PtS2 (R-3m), P on S's site by r²SCAN+rVV10 with HSE06 band edges → Franck–Condon shift for hole capture at charge -1 0.12 eV, ⟨ħω⟩ (h⁺ capture, initial q = -1) 30 meV
Ag2BeSe4Sn (No. 121), V_Sn center by r²SCAN+rVV10 with HSE06 band edges (remark: further charges may be stable) → Franck–Condon shift for hole capture at charge -1 0.08 eV, luminescence band width at 300 K for capture of a hole by the defect with charge -1 0.16 eV